Simulation summary

r2SCAN run on CsCuCl2 in I4/mcm finished: bulk elastic modulus = 13 GPa
PET-OMat-S (machine-learned potential) run on CsRb2KH4 in Cmmm finished: bulk elastic modulus = 11 GPa